DFT results

Ti4IrAu (P4/mmm) by HSE06 → lowest optical phonon frequency at Γ (imaginary shown as negative) 74.17 cm^-1
triclinic C2ClNO (P-1), 3 GPa by PET-OMAD-S+D3(BJ) (machine-learned potential) → lowest optical phonon frequency at Γ (imaginary shown as negative) 92.83 cm^-1
triclinic MgGa2O3Se (P1) by PBEsol → lowest optical phonon frequency at Γ (imaginary shown as negative) 120.9 cm^-1, ⟨ε∞⟩ 4.400, zero-frequency electronic refractive index (directional average) 2.098
cubic Ti2WNi (Fm-3m) by HSEsol+SOC → lowest optical phonon frequency at Γ (imaginary shown as negative) 203.1 cm^-1